Q: What does r2SCAN give for La6ScIn5 [P2/m, no. 10]?
A: The ΔEf is -0.52 eV/atom.

Task: estimate the r2SCAN result for ScPd5In4 [P4/mmm, no. 123].
Answer: ΔEf -0.66 eV/atom

Task: estimate the r2SCAN result for Ba5Bi2O2 [P4/mmm].
Answer: calculated band gap 0.53 eV

Task: estimate the PET-MAD-S 1.6 (machine-learned potential) result for PbHg3Te4 [P-43m, no. 215].
Answer: lowest q = 0 optical phonon frequency ν_opt (minus sign if imaginary) 20.51 cm⁻¹